First-principles data

At the r2SCAN+rVV10 level, ZnSnSiO5 (Pnna) shows a mass per unit volume of 4.50 g/cm3, a decomposition energy (negative if stable) of 271 meV per atom and a cohesive energy per atom of 5.06 eV per atom. At the r²SCAN level, Nb3W3Mo2 (Immm) shows a 4d orbital population per Nb atom (occupied states) of 4.2, an occupied Nb 4d band center relative to the Fermi level of -2.23 eV, a 5d orbital population per W atom (occupied states) of 4.9, an occupied W 5d band center relative to the Fermi level of -2.43 eV, a 4d orbital population per Mo atom (occupied states) of 5.2 and an occupied Mo 4d band center relative to the Fermi level of -2.38 eV. At the r2SCAN+rVV10 level, TiSi(110) on a LaMg3(100) substrate shows a work of separation of 2.04 J m-2, a smallest cross-interface atomic separation of 2.72 angstrom and a Φ(TiSi) − Φ(LaMg3) of 1.00 eV. According to r²SCAN, SrPdAu (C2/m) has a real permittivity ε′ at 633 nm of 2.2 and an imaginary part of the dielectric constant at a wavelength of 633 nm of 14. According to r²SCAN, BaYF5 (P21/m) has an effective electron mass in the b direction of 0.67 m_e, an electron effective mass at 2° from the c axis of 0.69 m_e and a CB effective mass me* at 2° from the a* direction of 0.71 m_e. At the HSE06 + SOC level, electrons in AgGeNbO5 (C2/c) shows a (PF/τ)_max (300 K) of 10 ×10¹⁰ W/(m K² s), a (PF/τ)_max (600 K) of 28 ×10¹⁰ W/(m K² s) and a (PF/τ)_max (900 K) of 44 ×10¹⁰ W/(m K² s). According to r²SCAN, Mg2TiZn3 (P4/mmm) has a plasma frequency of 4.32 eV, an rms Fermi velocity ⟨v_F²⟩^(1/2) of 5.38 ×10⁵ m/s, a product of resistivity and mean free path of 15.3 ×10⁻¹⁶ Ω m², a smallest intraband plasma frequency of 3.46 eV, an ωp,max of 4.69 eV and a product of resistivity and electron mean free path along the most favourable axis of 13.3 ×10⁻¹⁶ Ω m². According to GGA-PBEsol, Rb2LaBiS4 (P2/m) (at 2 GPa) has a calculated band-gap energy of 1.96 eV. At the HSE06 + SOC level, In3AsTe3 (Cm) shows an intrinsic σ/τ along the most conductive axis at room temperature of 0.00097 ×10¹⁸ per Ω m s, an intrinsic σ/τ along the most conductive axis at 600 K of 0.11 ×10¹⁸ per Ω m s, an intrinsic σ/τ along the most conductive axis at 900 K of 0.64 ×10¹⁸ per Ω m s, a second-highest principal conductivity over scattering time at room temperature without doping of 0.00058 ×10¹⁸ per Ω m s, a second-highest principal conductivity over scattering time at 600 K without doping of 0.071 ×10¹⁸ per Ω m s and a second-highest principal conductivity over scattering time at 900 K without doping of 0.45 ×10¹⁸ per Ω m s. At the HSE06 + SOC level, n-type conduction in double perovskite Ca2ScNbO6 shows a (PF/τ)_max (300 K) of 23 ×10¹⁰ W/(m K² s), a (PF/τ)_max (600 K) of 53 ×10¹⁰ W/(m K² s) and a (PF/τ)_max (900 K) of 76 ×10¹⁰ W/(m K² s). According to r²SCAN, C substituting for N (next to 4 Cr, 1 Mo and 1 Ta) in TaMo2CrN2 (P4mm) (1 in 8) has a unit-cell parameter a of 3.066 angstrom, a lattice parameter c of 7.605 angstrom, a mean distance between the dopant and its 6 nearest neighbours of 2.139 angstrom and a ΔV_atom/V_atom of 0.310 %. At the HSE06 level, C replacing O (CO) in amorphous Al0.2857Mg0.1429O0.5714 (mean over sites) (remark: this method missed its lab check; a learned potential made the glass; often inside a band) shows an ε_vert(-1→-2) − E_VBM of 5.44 eV and an EC − Et, vertical transition -1 → -2 of -0.26 eV.